{"compound": "HfO2", "space_group": "Pca21", "system": "Mg on Hf's site next to Y on Hf's site", "method": "DFT (r2SCAN)", "remark": "the host may rearrange around Mg_Hf(+1)", "binding energy ((Mg_Hf–Y_Hf)⁰ formed from Mg_Hf⁺ + Y_Hf⁻, energy released on pairing) [eV]": 0.86}
{"compound": "cubic O3Y2", "space_group": "Ia-3", "system": "Al_Y-Al_Y", "method": "PBE0", "binding energy ((Al_Y–Al_Y)⁺ formed from Al_Y⁰ + Al_Y⁺, energy released on pairing) [eV]": 0.76, "binding energy ((Al_Y–Al_Y)⁰ formed from Al_Y⁰ + Al_Y⁰, energy released on pairing) [eV]": 0.41, "binding energy ((Al_Y–Al_Y)⁻ formed from Al_Y⁻ + Al_Y⁰, energy released on pairing) [eV]": 0.53}
{"compound": "InGaZnO4", "space_group": "P2/m", "system": "Li on Zn's site next to interstitial F, an ordered alloy", "method": "PBE0", "remark": "Li_Zn–F_i can rearrange into a lower defect; F_i(+1) can rearrange into a lower defect; F_i can rearrange into a lower defect", "binding energy ((Li_Zn–F_i)⁺ formed from Li_Zn⁰ + F_i⁺, energy released on pairing) [eV]": 0.46}
{"compound": "alpha-quartz SiO2", "space_group": "P3221", "system": "C on O's site next to interstitial Li", "method": "hybrid DFT (HSE06)", "binding energy (E_F at midgap, energy released on pairing) [eV]": 0.49, "binding energy (neutral defects, energy released on pairing) [eV]": 4.03}
{"compound": "2H-Se2W", "space_group": "P63/mmc", "system": "N_Se-V_W", "method": "DFT (r2SCAN)", "remark": "N_Se–v_W(0) is lower with its parts further apart", "binding energy ((N_Se–V_W)⁰ formed from N_Se⁰ + V_W⁰, energy released on pairing) [eV]": -0.24}
{"compound": "ordered Hf0.5Zr0.5O2", "space_group": "Pc", "system": "Ga_Hf-Mg_Hf, compositionally ordered alloy", "method": "PBE0", "remark": "some electrons of Ga_Hf–Mg_Hf(-5) may be the host's own; Ga_Hf–Mg_Hf(-5) may not be converged; the host may rearrange around Ga_Hf–Mg_Hf(-5); some electrons of Ga_Hf(-3) may be the host's own; the host may rearrange around Ga_Hf(-3)", "binding energy ((Ga_Hf–Mg_Hf)⁵⁻ formed from Ga_Hf³⁻ + Mg_Hf²⁻, energy released on pairing) [eV]": -0.62}
{"compound": "A-type La2O3", "system": "Zr_La-V_O", "method": "hybrid DFT (HSE06)", "binding energy (Fermi level at the host's own trapped hole's level, energy released on pairing) [eV]": 0.59, "binding energy (E_F at midgap, energy released on pairing) [eV]": 0.59}
{"compound": "cubic C", "space_group": "Fd-3m", "system": "B_C-Si_C", "method": "hybrid DFT (HSE06)", "binding energy (E_F at the VBM, energy released on pairing) [eV]": 0.65, "binding energy (E_F at midgap, energy released on pairing) [eV]": -1.20, "binding energy (E_F at the CBM, energy released on pairing) [eV]": -1.20, "binding energy (neutral defects, energy released on pairing) [eV]": 0.30}
{"compound": "wurtzite AlN", "system": "Zr_Al-V_Al", "method": "hybrid DFT (HSE06)", "remark": "v_Al can rearrange into a lower defect", "binding energy (E_F at the VBM, energy released on pairing) [eV]": -0.53, "binding energy (E_F at midgap, energy released on pairing) [eV]": 2.18, "binding energy (E_F at the CBM, energy released on pairing) [eV]": 0.87, "binding energy (neutral defects, energy released on pairing) [eV]": 3.97}
{"compound": "hexagonal GaN", "system": "Ca_Ga-V_N", "method": "DFT (r2SCAN)", "binding energy ((Ca_Ga–V_N)²⁺ formed from Ca_Ga⁰ + V_N²⁺, energy released on pairing) [eV]": 2.09, "binding energy ((Ca_Ga–V_N)⁺ formed from Ca_Ga⁰ + V_N⁺, energy released on pairing) [eV]": 1.64, "binding energy ((Ca_Ga–V_N)⁰ formed from Ca_Ga⁻ + V_N⁺, energy released on pairing) [eV]": 1.41}
{"compound": "bixbyite In2O3", "space_group": "Ia-3", "system": "C on O's site next to Hf on In's site", "method": "hybrid DFT (HSE06)", "remark": "the host may rearrange around C_O–Hf_In(+5); C_O–Hf_In(+5) may not be converged; C_O(+6) may not be converged", "binding energy (E_F at midgap, energy released on pairing) [eV]": -1.79}
{"compound": "zinc-blende SiGe", "space_group": "F-43m", "system": "C on Si's site next to C on Si's site, an ordered alloy", "method": "hybrid DFT (HSE06)", "remark": "C_Si–C_Si can rearrange into a lower defect; C_Si(0) can rearrange into a lower defect", "binding energy ((C_Si–C_Si)⁰ formed from C_Si⁰ + C_Si⁰, energy released on pairing) [eV]": -0.18}
{"compound": "3C-CSi", "space_group": "F-43m", "system": "B_C-B_Si", "method": "hybrid DFT (HSE06)", "binding energy ((B_C–B_Si)⁺ formed from B_C⁺ + B_Si⁰, energy released on pairing) [eV]": 1.63, "binding energy ((B_C–B_Si)⁰ formed from B_C⁰ + B_Si⁰, energy released on pairing) [eV]": 1.76, "binding energy ((B_C–B_Si)⁻ formed from B_C⁰ + B_Si⁻, energy released on pairing) [eV]": 0.64, "binding energy ((B_C–B_Si)²⁻ formed from B_C⁻ + B_Si⁻, energy released on pairing) [eV]": -0.53}
{"compound": "zinc-blende InP", "space_group": "F-43m", "system": "Mg_In-V_P", "method": "hybrid DFT (HSE06)", "binding energy (E_F at the VBM, energy released on pairing) [eV]": 1.02, "binding energy (E_F at midgap, energy released on pairing) [eV]": 0.59, "binding energy (E_F at the CBM, energy released on pairing) [eV]": 0.05, "binding energy (neutral defects, energy released on pairing) [eV]": 1.80}
{"compound": "diamond cubic Si", "space_group": "Fd-3m", "system": "Al_Si-Zn_Si", "method": "hybrid DFT (HSE06)", "binding energy (E_F at the VBM, energy released on pairing) [eV]": 1.13, "binding energy (E_F at midgap, energy released on pairing) [eV]": 0.67, "binding energy (E_F at the CBM, energy released on pairing) [eV]": -0.42, "binding energy (neutral defects, energy released on pairing) [eV]": 1.13}
{"compound": "rhombohedral perovskite AlLaO3", "system": "N_O-Sr_La", "method": "PBE0", "remark": "N_O–Sr_La(+5) may not be converged", "binding energy ((N_O–Sr_La)⁵⁺ formed from N_O⁴⁺ + Sr_La⁺, energy released on pairing) [eV]": 1.29}
{"compound": "CuAu-I ordered In0.5Ga0.5As", "system": "C_As-Te_As, compositionally ordered alloy", "method": "hybrid DFT (HSE06)", "binding energy (E_F at the VBM, energy released on pairing) [eV]": 0.38, "binding energy (E_F at midgap, energy released on pairing) [eV]": 0.38, "binding energy (E_F at the CBM, energy released on pairing) [eV]": 0.38, "binding energy (neutral defects, energy released on pairing) [eV]": 1.00}
{"compound": "h-BN", "space_group": "P63/mmc", "system": "Al_B-C_N", "method": "hybrid DFT (HSE06)", "binding energy ((Al_B–C_N)⁺ formed from Al_B⁰ + C_N⁺, energy released on pairing) [eV]": 0.57, "binding energy ((Al_B–C_N)⁰ formed from Al_B⁰ + C_N⁰, energy released on pairing) [eV]": -0.21, "binding energy ((Al_B–C_N)⁻ formed from Al_B⁰ + C_N⁻, energy released on pairing) [eV]": -0.34}